Calculated properties

r2SCAN with HSE06 band edges predicts that Li substituting for Zn (LiZn) in indium gallium zinc oxide (ZnInGaO$_4$) [No. 160] (Δμ at the growth limit of lowest defect ΔH$_f$) has a formation energy with the Fermi level at midgap of 1.44 eV.